First-principles data

DFT-r2SCAN predicts that RbLaSi(CN2)4 [I-4] (remark: without LO-TO splitting) has a highest zone-center phonon of 2192 cm⁻¹.
DFT-r2SCAN gives Al₂S₂Se [Immm] (remark: without LO-TO splitting) a highest zone-center phonon of 393 cm⁻¹.
r2SCAN+rVV10 predicts that C₄H₃KO₄ [Pbcm] (remark: has imaginary modes; without LO-TO splitting) has a highest zone-center phonon of 3179 cm⁻¹.
DFT-PBEsol predicts that CuGaIrPd [F4̄3m] (remark: without LO-TO splitting) has a highest zone-center phonon of 217 cm⁻¹.
SevenNet-l3i5 (machine-learned potential) predicts that InNY₂ [R3̄m] (remark: without LO-TO splitting) has a highest zone-center phonon of 292 cm⁻¹.
DFT (LDA) predicts that Ca2NiPd [Fm-3m] (remark: without LO-TO splitting) has a highest zone-center phonon of 227 cm⁻¹.
DFT-r2SCAN gives MgO₂Zn [P3m1] (remark: without LO-TO splitting) a highest zone-center phonon of 541 cm⁻¹.
r2SCAN+D3(BJ) gives CdSSeZn [P3m1] (remark: without LO-TO splitting) a highest zone-center phonon of 336 cm⁻¹.